Calculated properties

At the optB86b-vdW level, orthorhombic Ca$_2$CdP$_2$ (Cmc2$_1$) shows a unit cell volume (Z = 4) of 463.6 Å³ and a volume per atom of 23.18 Å³. According to GGA-PBE, tetragonal NpPdAuGe$_2$ (I$\bar{4}$m2) has a unit cell volume (10 atoms) of 195.1 Å³. At the PET-MAD-S 1.6 (machine-learned potential) level, NaNbO2 (P63/mmc) shows a unit cell volume of 89.29 Å³, a number of formula units Z of 2 and a volume per atom of 11.16 Å³. According to GGA-PBEsol, TiVAl2 (P4/mmm) has a unit cell volume (4 atoms) of 59.10 Å³.